1. tetragonal Sc2Ni2Rh4P (I4/mmm): r2SCAN hyperbolic bandwidth 0.00 eV, absorptive part ε_2 of the interband dielectric function averaged from 800 to 2500 nm 31
2. orthorhombic Y6Pd5Au (Immm): r2SCAN hyperbolic bandwidth 0.00 eV, absorptive part ε_2 of the interband dielectric function averaged from 800 to 2500 nm 7.0
3. hexagonal YCo2Ga3 (P6/mmm): r2SCAN hyperbolic bandwidth 0.00 eV, absorptive part ε_2 of the interband dielectric function averaged from 800 to 2500 nm 38
4. monoclinic Zr2AuZn2 (C2/m): r2SCAN hyperbolic bandwidth 0.00 eV, absorptive part ε_2 of the interband dielectric function averaged from 800 to 2500 nm 44
5. monoclinic Ca8Mg2Ir (C2/m): r2SCAN hyperbolic bandwidth 0.00 eV, absorptive part ε_2 of the interband dielectric function averaged from 800 to 2500 nm 30
6. rhombohedral Fe6Si (R-3m): r2SCAN hyperbolic bandwidth 0.00 eV, absorptive part ε_2 of the interband dielectric function averaged from 800 to 2500 nm 33
7. monoclinic Mg7Rh3 (C2/m): r2SCAN hyperbolic bandwidth 0.00 eV, absorptive part ε_2 of the interband dielectric function averaged from 800 to 2500 nm 28
8. Ba2Sr4Bi3O2 (I4/mmm): r2SCAN+rVV10 hyperbolic bandwidth 0.00 eV, absorptive part ε_2 of the interband dielectric function averaged from 800 to 2500 nm 4.7
9. rhombohedral La3Ni7Ga2 (R-3m): r2SCAN hyperbolic bandwidth 0.00 eV, absorptive part ε_2 of the interband dielectric function averaged from 800 to 2500 nm 49
10. tetragonal CaPd2Al2 (P4/nmm): r2SCAN hyperbolic bandwidth 0.00 eV, absorptive part ε_2 of the interband dielectric function averaged from 800 to 2500 nm 47
11. tetragonal Sc3CoRh2 (P4/mmm): r2SCAN hyperbolic bandwidth 0.00 eV, absorptive part ε_2 of the interband dielectric function averaged from 800 to 2500 nm 37
12. tetragonal BaMgAu2In (I-4m2): r2SCAN hyperbolic bandwidth 0.00 eV, absorptive part ε_2 of the interband dielectric function averaged from 800 to 2500 nm 35